With HSE06 with spin-orbit coupling where it matters, over all directions, we obtain for ZnSnO2 (Cmc21) an electron effective mass of 0.47 mₑ.
With r2SCAN+rVV10, we obtain for Fr₂AgInBr₆ (#225) an electron effective mass of 0.21 mₑ.
With HSE06, we obtain for thallium(I) hexafluoroantimonate (TlSbF₆) (#148) an electron effective mass of 0.81 mₑ.
Calculations on ZrSe2I2 (C2/m) with HSE06+D3(BJ) yield an electron effective mass of 0.85 mₑ.
Calculations on CsCa₄P₂As (#123) with PBEsol yield an electron effective mass of 0.44 mₑ.
With r2SCAN+rVV10, we obtain for AcI₂F (#160) an electron effective mass of 0.78 mₑ.
Calculations on Ba₇Nb₄MoO₂₀ (#156) with r²SCAN yield an electron effective mass of 25.00 mₑ.
With rVV10, we obtain for C₂H₇ClN₄O₄Se (#2) an electron effective mass of 3.21 mₑ.